Calculated properties

Formula & Space group & Theory & Result \\
\hline
monoclinic Y$_{2}$Mg$_{3}$Zn$_{2}$ & C2/m, No. 12 & r2SCAN & number of electrons in occupied 4d states per Y atom 2.6; barycentre of the filled part of the Y 4d band referenced to the Fermi energy -1.43 eV; number of electrons in occupied 3d states per Zn atom 9.9; barycentre of the filled part of the Zn 3d band referenced to the Fermi energy -7.33 eV \\
cubic Nb$_{3}$Ga$_{2}$N & P4$_{1}$32, No. 213 & r2SCAN & number of electrons in occupied 4d states per Nb atom 4.0; barycentre of the filled part of the Nb 4d band referenced to the Fermi energy -2.91 eV; number of electrons in occupied 4s states per Ga atom 0.9; barycentre of the filled part of the Ga 4s band referenced to the Fermi energy -7.96 eV; number of electrons in occupied 4p states per Ga atom 2.2; barycentre of the filled part of the Ga 4p band referenced to the Fermi energy -3.91 eV \\
CeBiOS2 & P4/nmm & r2SCAN+rVV10 & number of electrons in occupied 5d states per Ce atom 1.3; barycentre of the filled part of the Ce 5d band referenced to the Fermi energy -4.58 eV; number of electrons in occupied 4f states per Ce atom 1.1; barycentre of the filled part of the Ce 4f band referenced to the Fermi energy -0.80 eV; number of electrons in occupied 6s states per Bi atom 1.9; barycentre of the filled part of the Bi 6s band referenced to the Fermi energy -11.43 eV \\
orthorhombic CaLaPd$_{2}$In$_{4}$ & Amm2, No. 38 & r2SCAN & number of electrons in occupied 5s states per In atom 1.1; barycentre of the filled part of the In 5s band referenced to the Fermi energy -5.85 eV; number of electrons in occupied 5p states per In atom 2.2; barycentre of the filled part of the In 5p band referenced to the Fermi energy -2.67 eV \\
SrCuCrSe3 & Cmcm & r2SCAN & number of electrons in occupied 3d states per Cu atom 9.7; barycentre of the filled part of the Cu 3d band referenced to the Fermi energy -2.37 eV; number of electrons in occupied 3d states per Cr atom 4.7; barycentre of the filled part of the Cr 3d band referenced to the Fermi energy -2.60 eV; number of electrons in occupied 4p states per Se atom 5.0; barycentre of the filled part of the Se 4p band referenced to the Fermi energy -3.33 eV \\
SnMoO2 & P2/c & r2SCAN+U+rVV10 & number of electrons in occupied 5s states per Sn atom 1.5; barycentre of the filled part of the Sn 5s band referenced to the Fermi energy -6.43 eV; number of electrons in occupied 5p states per Sn atom 1.8; barycentre of the filled part of the Sn 5p band referenced to the Fermi energy -4.12 eV; number of electrons in occupied 4d states per Mo atom 4.1; barycentre of the filled part of the Mo 4d band referenced to the Fermi energy -3.63 eV \\
SrAgGa4 & Cmcm & r2SCAN & number of electrons in occupied 4d states per Ag atom 9.7; barycentre of the filled part of the Ag 4d band referenced to the Fermi energy -5.68 eV; number of electrons in occupied 4s states per Ga atom 1.3; barycentre of the filled part of the Ga 4s band referenced to the Fermi energy -5.88 eV; number of electrons in occupied 4p states per Ga atom 2.2; barycentre of the filled part of the Ga 4p band referenced to the Fermi energy -3.09 eV \\
monoclinic La$_{3}$Pd$_{4}$Zn$_{4}$ & C2/m, No. 12 & r2SCAN & number of electrons in occupied 5d states per La atom 2.2; barycentre of the filled part of the La 5d band referenced to the Fermi energy -2.32 eV; number of electrons in occupied 4f states per La atom 0.2; barycentre of the filled part of the La 4f band referenced to the Fermi energy -1.94 eV; number of electrons in occupied 4d states per Pd atom 9.4; barycentre of the filled part of the Pd 4d band referenced to the Fermi energy -3.27 eV \\